With PBEsol, we obtain for Nb2HfCN2 (space group I4/mmm) a volume of the unit cell of 131.9 Å³ and a number of atoms in the cell of 12.

Calculations on Ag₃LiPd₄Zr₄ (space group No. 44) with r2SCAN yield a volume of the unit cell of 427.2 Å³ and a number of formula units Z of 2.

Calculations on K₄P₂S₈Zn (space group No. 2) with r2SCAN+rVV10 yield a volume of the unit cell of 378.3 Å³ and a number of atoms in the cell of 15.

With r2SCAN, we obtain for CuMnTi₂ (space group No. 225) a volume of the unit cell (16 atoms) of 216.8 Å³.

Calculations on C₁₀H₁₆Cl₂N₄ (space group No. 15) with r2SCAN+rVV10 yield a volume of the unit cell of 1215 Å³ and a number of atoms in the cell of 128.

With PET-OMat-S (machine-learned potential), we obtain for SiTa (space group No. 65) a volume of the unit cell of 63.41 Å³ and a number of atoms in the cell of 4.

With PBE, we obtain for ordered KLiHf₀.₅Ti₀.₅N₂ (space group No. 121) a volume of the unit cell of 330.8 Å³ and a number of atoms in the cell of 20.

With r2SCAN, we obtain for CoMnNb₂Si₂ (space group No. 26) a volume of the unit cell of 165.5 Å³ and a number of atoms in the cell of 12.